Calculated properties

crystal	space group	system	method	remark	result
CdAg₂GeTeSe₃	Cm	substitutional F on the Te site (F_{Te}), in the growth that favours it most	r2SCAN+rVV10 with HSE06 band edges	further charges may be stable	formation energy at the VBM for charge state +1 0.69 eV; formation energy at the VBM for charge state -1 1.92 eV
Pt4Ge	Cmmm	-	r2SCAN	-	formation energy from the elements -0.2 eV/atom